Calculated properties

According to RPBE, Sc3InS (201) (Pnma) has a nitrogen adsorption energy calculated with the RPBE functional of -2.64 eV.

At the RPBE level, the (210) surface of ThNiCu (Pnma) (remark: relaxed again to a volume 8% larger than its try's) shows a nitrogen adsorption energy calculated with the RPBE functional of -1.41 eV.